With r²SCAN+rVV10, we obtain for VTc (110) (Pm3̄m) on PaN (110) (Fm3̄m) an interfacial work of separation of 3.82 J m⁻², a shortest interatomic distance across the interface of 1.97 angstrom and a contact potential difference V_CPD of 2.02 eV.
With r²SCAN+rVV10, we obtain for Li (100) (Im3̄m) on Au (100) (Fm3̄m), fit 3 an interfacial work of separation of 2.63 J m⁻², a shortest interatomic distance across the interface of 2.56 angstrom and a contact potential difference V_CPD of -2.05 eV.
Calculations on ScSb (100) (Fm3̄m) on InGaO₃ (112̄0) (P6₃/mmc) with r²SCAN+rVV10 (remark: this method failed a lab check: work of separation) yield an interfacial work of separation of 2.05 J m⁻².
With r²SCAN+rVV10, we obtain for BeO (112̄0) (P6₃mc) on TiO₂ (100) (P4₂/mnm) an interfacial work of separation of 0.91 J m⁻², a shortest interatomic distance across the interface of 1.56 angstrom and an interface dipole potential step ΔV of -0.33 eV.